Calculations on Bi2AsS2 [C2/m, No. 12] with r2SCAN+rVV10 yield an a-axis lattice thermal conductivity at room temperature (r2SCAN, phonon BTE) of 1.18 W/(m K), a lattice contribution to the thermal conductivity along b at room temperature (Boltzmann transport, r2SCAN meta-GGA) of 3.49 W/(m K), a lattice thermal conductivity κ_L in the c direction at room temperature from the phonon BTE with the r2SCAN functional of 1.31 W/(m K), a phonon mean-free-path at a normalised accumulated thermal conductivity of 0.5 at room temperature (Peierls–Boltzmann equation, r²SCAN) of 24.2 nm, an average lattice thermal conductivity κ_L at room temperature without isotope scattering (Boltzmann transport equation, r2SCAN) of 2.01 W/(m K) and a fractional four-phonon contribution to the inverse lifetime of heat-carrying phonons at room temperature from Boltzmann transport theory at the r2SCAN level of 12.1 %.